We ran r²SCAN on O4SbSc (P21/c) and found that its shear modulus is 103 GPa, its Young's modulus is 263 GPa, its Poisson ratio is 0.28, its density is 5.40 g/cm³, its hydrostatic bulk modulus is 193 GPa and its universal anisotropy index is 1.4.
We ran HSE06+D3 on Mo3S6Se2W (P-6m2) and found that its volume is 17.2 Å³ per atom.
We ran PBEsol on Ba2O5Y2 (C2/m) (under uniaxial strain of -4.5% in the [100] direction, other dimensions fixed) (remark: without LO-TO splitting) and found that its highest zone-center phonon is 534 cm⁻¹.
When Ag4AuF5 (Immm) is calculated with r²SCAN, the states at Fermi level with spin-orbit coupling is 0.09 per eV per atom.
We ran r2SCAN+rVV10 on C18H18CuN8O16 (P-1) and found that its nearest neighbours (C–H) is 1.08 Å, its nearest neighbours (O–N) is 1.22 Å, its nearest neighbours (C–O) is 1.26 Å, its nearest neighbours (C–N) is 1.31 Å, its nearest neighbours (C–C) is 1.37 Å and its nearest neighbours (Cu–O) is 1.93 Å.
We ran r2SCAN+rVV10 on AgCs2I6Pu (C2/m) and found that its magnetisation is 0.14 T.
We ran HSE06 with spin–orbit coupling on Y3AlC3 (Pmma) and found that its undoped conductivity over relaxation time (c, 300 K) is 130 ×10¹⁸ per Ω m s, its undoped conductivity over relaxation time (c, 600 K) is 130 ×10¹⁸ per Ω m s and its undoped conductivity over relaxation time (c, 900 K) is 120 ×10¹⁸ per Ω m s.
When O6RuScSr (P312) is calculated with r²SCAN, the wavelength (dip in reflectance) is 500 nm and the reflectance (dip in reflectance) is 30 %.